## monoclinic Ga2O3, gallium–oxygen divacancy (VGa–VO)
HSE06 results
remark: v_Ga–v_O can rearrange into a lower defect; at or just beyond a band edge in HSE06
(−/3−) transition level above the valence band: 4.18 eV
(−/3−) transition level below the conduction band: 0.00 eV

## orthorhombic K2LiAlP2 (space group Ibam), P vacancy (VP)
r2SCAN with HSE06 band edges results
(2+/+) double donor level above the valence band: 0.38 eV
(2+/+) double donor level below the conduction band: 2.27 eV
(+/0) donor level above the valence band: 1.85 eV
(+/0) donor level below the conduction band: 0.79 eV
(0/−) acceptor level above the valence band: 2.59 eV
(0/−) acceptor level below the conduction band: 0.06 eV